Simulation summary

NbWMn₂ (Fm3̄m)
functional: r²SCAN
cell volume: 218.6 Å³
number of formula units Z: 4

In₂SnS (Cm)
functional: PBEsol
unit cell volume (8 atoms): 252.0 Å³

NaP7 (I41/acd)
functional: r²SCAN
unit cell volume (128 atoms): 3063 Å³

B2 IrAl
functional: PBEsol
unit cell volume: 26.72 Å³
number of formula units Z: 1

alpha-ThCl₄
functional: r2SCAN+D4
unit cell volume: 535.0 Å³
number of atoms in the cell: 20
volume per atom: 26.75 Å³

HfWC (P3m1)
functional: SevenNet-0 (machine-learned potential)
conventional cell volume: 43.05 Å³
number of formula units Z: 1
volume per atom: 14.35 Å³

RbFeCl3 (Pm-3m)
functional: MS1
volume of the conventional unit cell (Z = 1): 123.7 Å³

NbPd2 (Immm)
functional: PET-OMAD-S (machine-learned potential)
volume of the conventional unit cell: 91.59 Å³
number of atoms in the cell: 6
volume per atom: 15.26 Å³